DFT results

Task: estimate the r2SCAN+rVV10 result for Ga2GeSb2Te7 [P-3m1].
Answer: ρ_calc 6.377 g/cm³, average nearest-neighbor distance 2.892 angstrom, cell parameter a 4.142 angstrom, lattice parameter c 23.63 angstrom and mean Ga-site bond distance (CN = 6) 2.902 angstrom

Q: What does DFT-r2SCAN give for ScHfCo6B4 [Pmmm]?
A: The ρ_calc is 8.55 g/cm³, the decomposition energy (negative if stable) is 34 meV/atom, the atomization energy per atom is 5.76 eV/atom and the DOS(EF) is 0.37 per eV per atom.

Q: What does DFT-r2SCAN give for Nb5Ga13 [Cmmm]?
A: The ρ_calc is 7.96 g/cm³, the decomposition energy (negative if stable) is -6 meV/atom, the atomization energy per atom is 4.19 eV/atom and the DOS(EF) is 0.29 per eV per atom.

Task: estimate the r2SCAN+rVV10 result for amorphous Sb15S85.
Answer: volumetric mass density 2.755 g/cm³, modulus of elasticity in tension 12.063 GPa and bond length (mean) 2.247 angstrom

Task: estimate the DFT-r2SCAN result for BaAu2Si2 [Fddd].
Answer: ρ_calc 8.49 g/cm³

Q: What does r2SCAN+rVV10 give for Nd5Te7 [C2/m]?
A: The ρ_calc is 6.46 g/cm³, the decomposition energy (negative if stable) is 35 meV/atom and the DOS(EF) is 0.18 per eV per atom.

Q: What does r2SCAN+U give for MnAlZr2O5N [P31m]?
A: The ρ_calc is 5.03 g/cm³.

Task: estimate the DFT-r2SCAN result for Sn8Bi [I4/mmm].
Answer: ρ_calc 7.71 g/cm³

Q: What does DFT-r2SCAN give for FeAl5 [I4/mcm]?
A: The ρ_calc is 3.37 g/cm³, the decomposition energy (negative if stable) is 53 meV/atom, the atomization energy per atom is 3.87 eV/atom and the DOS(EF) is 0.32 per eV per atom.

Q: What does r2SCAN+rVV10 give for amorphous Ge10P5Se78Te7 (remark: a learned potential made the glass)?
A: The volumetric mass density is 4.297 g/cm³, the modulus of elasticity in tension is 14.187 GPa, the average atomic coordination is 2.284, the bond length (mean) is 2.388 angstrom and the energy of formation ΔEf is -0.009 eV/atom.

Task: estimate the DFT-r2SCAN result for MgTiB4 [P6/mmm].
Answer: ρ_calc 3.53 g/cm³, decomposition energy (negative if stable) 5 meV/atom, atomization energy per atom 5.84 eV/atom and DOS(EF) 0.13 per eV per atom

Q: What does DFT-r2SCAN give for potassium dicyanamide [P21/c]?
A: The ρ_calc is 1.92 g/cm³, the decomposition energy (negative if stable) is -2 meV/atom and the atomization energy per atom is 5.33 eV/atom.

Q: What does r2SCAN+rVV10 give for GeSb2Se6 [P1]?
A: The ρ_calc is 5.37 g/cm³, the decomposition energy (negative if stable) is 39 meV/atom and the atomization energy per atom is 3.10 eV/atom.

Q: What does a learned potential give for amorphous Ge22Se62.4Te15.6?
A: The volumetric mass density is 4.251 g/cm³, the number density is 30.061 atoms/nm³ and the average coordination number Z is 2.452.

Task: estimate the DFT-r2SCAN result for Mg12Zn3AlSe16 [R3m].
Answer: ρ_calc 3.61 g/cm³, decomposition energy (negative if stable) 51 meV/atom and atomization energy per atom 3.42 eV/atom

Q: What does r2SCAN+rVV10 give for amorphous Si0.94Al0.06O0.554N0.944 (remark: a learned potential made the glass)?
A: The volumetric mass density is 2.905 g/cm³, the modulus of elasticity in tension is 199.889 GPa, the average cation coordination number is 4.050, the bond length (mean) is 1.720 angstrom and the energy of formation ΔEf is -1.691 eV/atom.

In experiments on Cd2Nb2O7 (Fd-3m), the density is 6.28 g/cm³ (cubic, 298 K).
Task: estimate the DFT-r2SCAN result for cadmium pyroniobate [Fd-3m].
Answer: ρ_calc 6.19 g/cm³, decomposition energy (negative if stable) 13 meV/atom and atomization energy per atom 5.52 eV/atom

Task: estimate the HSE06+D3 result for YSeCl [Pmmn].
Answer: ρ_calc 3.857 g/cm³, average nearest-neighbor distance 2.711 angstrom, cell parameter a 4.044 angstrom, b 5.607 angstrom, lattice parameter c 7.722 angstrom and mean Y-site bond distance (CN = 6) 2.780 angstrom

Task: estimate the DFT-r2SCAN result for MgBe2H6 [Ibam].
Answer: ρ_calc 0.93 g/cm³, decomposition energy (negative if stable) 22 meV/atom and atomization energy per atom 2.72 eV/atom

Task: estimate the r2SCAN+rVV10 result for Sr2YAlO5 [P21/c].
Answer: ρ_calc 4.75 g/cm³, decomposition energy (negative if stable) 3 meV/atom and atomization energy per atom 6.35 eV/atom

Q: What does DFT-r2SCAN give for perovskite CaRhO3?
A: The ρ_calc is 5.63 g/cm³, the decomposition energy (negative if stable) is 25 meV/atom, the atomization energy per atom is 5.10 eV/atom and the DOS(EF) is 0.35 per eV per atom.

Task: estimate the r2SCAN+rVV10 result for (NH4)2SnF6 [P-3m1] (remark: elastically unstable).
Answer: ρ_calc 3.09 g/cm³

Task: estimate the r2SCAN+rVV10 result for K2Ca4AuSnSb2 [I4/mmm].
Answer: ρ_calc 4.03 g/cm³, decomposition energy (negative if stable) 55 meV/atom, atomization energy per atom 3.21 eV/atom and DOS(EF) 0.14 per eV per atom

Q: What does DFT-r2SCAN give for Zr3CuAu5Al3 [Imm2]?
A: The ρ_calc is 11.11 g/cm³, the average nearest-neighbor distance is 2.681 angstrom, the cell parameter a is 4.625 angstrom, the b is 13.80 angstrom, the lattice parameter c is 6.573 angstrom and the mean Cu-site bond distance (CN = 14) is 3.025 angstrom.

Task: estimate the DFT-PBEsol result for Sc3Nb4FeC8 [R-3m].
Answer: ρ_calc 6.22 g/cm³, decomposition energy (negative if stable) 163 meV/atom and DOS(EF) 0.30 per eV per atom

Task: estimate the DFT-r2SCAN result for half-Heusler MgCuSb [F-43m].
Answer: ρ_calc 5.88 g/cm³, decomposition energy (negative if stable) -50 meV/atom, atomization energy per atom 3.05 eV/atom and DOS(EF) 0.11 per eV per atom

Task: estimate the r2SCAN+rVV10 result for Hf3GeN2 [P63/mmc].
Answer: ρ_calc 12.76 g/cm³, decomposition energy (negative if stable) 97 meV/atom, atomization energy per atom 7.10 eV/atom and DOS(EF) 0.27 per eV per atom

Task: estimate the DFT-r2SCAN result for ordered Mg0.75Hg0.25O [Cmmm].
Answer: ρ_calc 6.525 g/cm³, average nearest-neighbor distance 2.138 angstrom, cell parameter a 6.297 angstrom, b 8.804 angstrom, lattice parameter c 3.098 angstrom and mean O-site bond distance (CN = 6) 2.210 angstrom

Task: estimate the r2SCAN+rVV10 result for amorphous 35TiO2–33ZrO2–32SiO2 (mol%) (remark: a learned potential made the glass).
Answer: volumetric mass density 3.830 g/cm³, modulus of elasticity in tension 105.333 GPa, average cation coordination number 5.215, bond length (mean) 1.930 angstrom and energy of formation ΔEf -3.277 eV/atom

Experimentally, ZrH2 (I4/mmm) has a density of 5.61 g/cm³ (fct) and a cohesive energy of 4.19 eV per atom.
Q: What does DFT-r2SCAN give for tetragonal zirconium dihydride?
A: The ρ_calc is 5.64 g/cm³, the decomposition energy (negative if stable) is -58 meV/atom, the atomization energy per atom is 4.09 eV/atom and the DOS(EF) is 0.18 per eV per atom.

Q: What does DFT-r2SCAN give for Y4SiS3 [I4/mmm]?
A: The ρ_calc is 4.49 g/cm³, the decomposition energy (negative if stable) is -9 meV/atom, the atomization energy per atom is 5.75 eV/atom and the DOS(EF) is 0.31 per eV per atom.

Task: estimate the DFT-r2SCAN result for LiAuIn3Pb [Cmcm].
Answer: ρ_calc 8.42 g/cm³, decomposition energy (negative if stable) 73 meV/atom, atomization energy per atom 2.71 eV/atom and DOS(EF) 0.27 per eV per atom